Q: What does r2SCAN give for Ga<sub>3</sub>GeZr<sub>4</sub> in #44?
A: The conventional cell volume (16 atoms) is 305.0 Å³ and the volume per atom is 19.06 Å³.

Task: estimate the PET-OMAD-S (machine-learned potential) result for AuInLi<sub>2</sub> in #216.
Answer: volume of the conventional unit cell (16 atoms) 266.4 Å³

Task: estimate the SevenNet-0 (machine-learned potential) result for Cr<sub>4</sub>V<sub>3</sub>W<sub>5</sub> in #44.
Answer: conventional cell volume (Z = 2) 336.5 Å³

Task: estimate the BLYP result for Sc2O in P-3m1.
Answer: unit cell volume (3 atoms) 48.59 Å³

Q: What does PET-OMat-S (machine-learned potential) give for Ru2NiCu in R-3m?
A: The volume of the conventional unit cell (hexagonal axes) is 153.1 Å³ and the number of atoms in the cell is 12.

Task: estimate the r2SCAN result for GaTaO4 in Pna21.
Answer: volume of the conventional unit cell 255.6 Å³ and number of atoms in the cell 24

Task: estimate the r2SCAN+rVV10 result for PbS<sub>4</sub>Sc<sub>2</sub> in #62.
Answer: volume of the conventional unit cell 599.8 Å³, number of formula units Z 4 and volume per atom 21.42 Å³

Task: estimate the PBEsol result for Co<sub>3</sub>Ni<sub>2</sub>Pd<sub>2</sub> in #12.
Answer: conventional cell volume (Z = 2) 164.4 Å³ and volume per atom 11.74 Å³